Simulation summary

According to DFT (PBEsol), antiperovskite Sr₃PbO has a unit cell volume (Z = 1) of 134.6 Å³. At the PET-OMat-S (machine-learned potential) level, Zr₂WSi₆ [C222, orthorhombic] shows a unit cell volume of 279.1 Å³ and a number of atoms in the cell of 18. At the PET-MAD-S 1.6 (machine-learned potential) level, GaVO₄ [I4₁/a, tetragonal] shows a unit cell volume of 296.0 Å³ and a number of formula units Z of 4. At the optB86b-vdW level, hexagonal P4O10 [R3c] shows a unit cell volume (hexagonal axes, 84 atoms) of 1183 Å³ and a volume per atom of 14.08 Å³. At the r2SCAN+D3(BJ) level, FrCsAgInCl6 [F-43m] shows a unit cell volume of 1151 Å³ and a number of formula units Z of 4. According to PET-OMat-S (machine-learned potential), fluorite HfH₂ [Fm3̄m, cubic] has a unit cell volume of 105.1 Å³ and a number of atoms in the cell of 12. According to MACE-MPA-0 (machine-learned potential), ZnCo3C [Pm-3m] has a unit cell volume of 52.09 Å³, a number of formula units Z of 1 and a volume per atom of 10.42 Å³. According to SevenNet-l3i5 (machine-learned potential), Na₂YAsO₄ [P2/m, monoclinic] has a unit cell volume (Z = 1) of 106.9 Å³.